Simulation summary

Formula; Space group; System; Theory; Remark; Result
LaV₂O₆; C2/m; using the ScV₂O₆ cell parameters; r²SCAN; -; "mean distance to the nearest neighbour 1.798 Å; mean distance from the La site to its 6 nearest neighbours 2.358 Å"
MgZn₅SiO₈; Immm; using the Zn₅CdSiO₈ cell parameters; r²SCAN; -; "mean distance to the nearest neighbour 1.988 Å; mean distance from the Mg site to its 6 nearest neighbours 2.161 Å"
Hf3ZrCN2; R3m; (11-20) surface, 4.8 Å film; r²SCAN; -; "mean distance to the nearest neighbour 2.120 Å; distance between the film's outermost nuclei 3.215 Å; shortest distance between two atoms 1.992 Å"
ScHfN2; R-3m; (11-20) surface, 4.8 Å film; r²SCAN; -; "mean distance to the nearest neighbour 2.188 Å; distance between the film's outermost nuclei 3.074 Å; shortest distance between two atoms 2.171 Å"
Zr3N; P6322; on the lattice of Zr3O; r²SCAN; -; "mean distance to the nearest neighbour 2.255 Å; mean distance from the N site to its 6 nearest neighbours 2.255 Å"
CuAsS; P3̄m1; using the CuAsSe cell parameters; r²SCAN; -; "mean distance to the nearest neighbour 2.341 Å; mean distance from the S site to its 4 nearest neighbours 2.313 Å"
CuAlSnS₄; I4̄; using the CuAlSnSe₄ cell parameters; HSE; -; "mean distance to the nearest neighbour 2.349 Å; mean distance from the S site to its 3 nearest neighbours 2.401 Å"
(110)-oriented HfCrFeAl surface; F4̄3m; 6.5 Å thick; GGA-PBEsol; -; "mean distance to the nearest neighbour 2.571 Å; distance between the film's outermost nuclei 4.402 Å; shortest distance between two atoms 2.500 Å"
elemental sulfur; P3₂21; shear strain of +2.4% between the [11̄00] and [112̄0] directions; HSE06+D3; -; "mean distance to the nearest neighbour 2.041 Å; shortest distance from S to its first shell of neighbours 2.039 Å; longest distance from S to its first shell of neighbours 2.044 Å"
Pb₅GeO₈; P1̄; using the SnPb₅O₈ cell parameters; r2SCAN+rVV10; -; "mean distance to the nearest neighbour 2.050 Å; mean distance from the Ge site to its 6 nearest neighbours 1.936 Å"
CaSnS2; P4/mmm; on the lattice of CaSnSe2; r²SCAN; -; "mean distance to the nearest neighbour 2.989 Å; mean distance from the S site to its 6 nearest neighbours 2.992 Å"
Mo₅Al; Cmmm; using the Ta₅Al cell parameters; r²SCAN; -; "mean distance to the nearest neighbour 2.821 Å; mean distance from the Mo site to its first shell of neighbours 3.006 Å"
(110)-oriented zircon-type TmCrO₄ surface; -; 5.0 Å thick; GGA-PBEsol; -; "mean distance to the nearest neighbour 1.758 Å; distance between the film's outermost nuclei 4.505 Å; shortest distance between two atoms 1.643 Å"
Pb₄Ge₂SeTe₅; P3m1; using the Pb₄Sn₂SeTe₅ cell parameters; GGA-PBEsol; -; "mean distance to the nearest neighbour 3.063 Å; mean distance from the Ge site to its 6 nearest neighbours 3.036 Å"
C; C2/m; +1% uniaxial strain along [100], other dimensions held; r²SCAN; -; "mean distance to the nearest neighbour 1.530 Å; shortest distance from C to its first shell of neighbours 1.520 Å; longest distance from C to its first shell of neighbours 1.597 Å"
(110)-oriented Mn₃Co surface; P4/mmm; 3.9 Å thick; GGA-PBEsol; doubtful; "mean distance to the nearest neighbour 2.391 Å; distance between the film's outermost nuclei 2.103 Å; shortest distance between two atoms 2.373 Å"
BaMoBiO₆; P312; using the BaMoSbO₆ cell parameters; r²SCAN; -; "mean distance to the nearest neighbour 2.029 Å; mean distance from the Bi site to its 6 nearest neighbours 2.139 Å"
SrB₂HfO₆; R3̄c; using the BaB₂HfO₆ cell parameters; r²SCAN; -; "mean distance to the nearest neighbour 1.587 Å; mean distance from the Sr site to its 6 nearest neighbours 2.696 Å"
Sn₂GeS₅Se; P3m1; using the Sn₂PtS₅Se cell parameters; r2SCAN+rVV10; -; "mean distance to the nearest neighbour 2.548 Å; mean distance from the Ge site to its 6 nearest neighbours 2.481 Å"
BaFeSeO6; C2; spins up-up-down-down; GGA-PBEsol; -; mean distance to the nearest neighbour 1.925 Å
Hf₄PtS₁₀; C2/m; sheet, 2-layer; r2SCAN+D3(BJ); -; "mean distance to the nearest neighbour 2.497 Å; height between the outermost atoms 8.828 Å; mean spacing of the layers 5.902 Å"
AgCu₂Bi; Pmmn; using the InCu₂Bi cell parameters; r²SCAN; -; "mean distance to the nearest neighbour 2.589 Å; mean distance from the Ag site to its 6 nearest neighbours 2.699 Å"
Li2CdSn; Fm-3m; on the lattice of Li2CdGe; GGA-PBEsol; -; "mean distance to the nearest neighbour 2.746 Å; mean distance from the Sn site to its 8 nearest neighbours 2.746 Å"
(112̄0)-oriented MgIn₂As₂ surface; P6₃/mmc; 8.1 Å thick; r²SCAN; -; "mean distance to the nearest neighbour 2.636 Å; distance between the film's outermost nuclei 6.713 Å; shortest distance between two atoms 2.582 Å"
Zn2SnPbAs4; Ama2; on the lattice of Zn2SnGeAs4; r²SCAN; -; "mean distance to the nearest neighbour 2.449 Å; mean distance from the Pb site to its 4 nearest neighbours 2.658 Å"
MgNb₃Ir₂NiIn₂; Amm2; using the MgZr₃Ir₂NiIn₂ cell parameters; r²SCAN; -; "mean distance to the nearest neighbour 2.688 Å; mean distance from the Nb site to its 13 nearest neighbours 3.058 Å"
Hf5Fe4Zn; P4/mmm; (110) surface, 8.8 Å film; GGA-PBEsol; -; "mean distance to the nearest neighbour 2.590 Å; distance between the film's outermost nuclei 6.739 Å; shortest distance between two atoms 2.474 Å"
(110)-oriented KHgTlTe surface; F4̄3m; 8.5 Å thick; HSE; -; "mean distance to the nearest neighbour 3.432 Å; distance between the film's outermost nuclei 7.330 Å; shortest distance between two atoms 3.377 Å"
SeS; P1; +3% biaxial strain in the (010) plane, other dimensions held; HSE06+D3; -; "mean distance to the nearest neighbour 2.155 Å; shortest distance from S to its first shell of neighbours 2.039 Å; longest distance from S to its first shell of neighbours 2.221 Å"
In₂CaGe; Fm3̄m; using the Li₂CaGe cell parameters; r²SCAN; -; "mean distance to the nearest neighbour 2.853 Å; mean distance from the In site to its 8 nearest neighbours 2.853 Å"
VCl2; C2/m; +1.5% shear strain between [010] and [001]; r2SCAN+D3(BJ); -; "mean distance to the nearest neighbour 2.472 Å; shortest distance from Cl to its first shell of neighbours 2.472 Å; longest distance from Cl to its first shell of neighbours 2.479 Å"
(112̄0)-oriented MnFe₂Ni surface; R3̄m; 7.3 Å thick; GGA-PBEsol; doubtful; "mean distance to the nearest neighbour 2.389 Å; distance between the film's outermost nuclei 6.296 Å; shortest distance between two atoms 2.364 Å"